CdBaO₂ (space group #152) | SCAN+rVV10 | volume of the conventional unit cell 233.0 Å³ | number of atoms in the cell 12
TiZrAs₂Br₂ (space group #10) | PBE+D3(BJ) | volume of the conventional unit cell 136.2 Å³ | number of atoms in the cell 6
Ag2CuAl2 (space group R3m) | EAM (force field) | volume of the conventional unit cell (hexagonal axes) 239.5 Å³ | number of formula units Z 3
Be₄RbP₃ (space group #12) | GGA-PBEsol | volume of the conventional unit cell 254.6 Å³ | number of atoms in the cell 16
Sn₂BeMgP₄ (space group #82) | r2SCAN+rVV10 | volume of the conventional unit cell (16 atoms) 353.9 Å³ | volume per atom 22.12 Å³
inverse spinel copper ferrite (space group #74) | r2SCAN+D3 (remark: D3 may have made this false) | volume of the conventional unit cell 290.4 Å³ | number of formula units Z 4
ThPb₂O₄ (space group #135) | r2SCAN+U | volume of the conventional unit cell 614.6 Å³ | number of atoms in the cell 28
In₂BN₃ (space group #36) | GGA-PBE | volume of the conventional unit cell (Z = 4) 280.4 Å³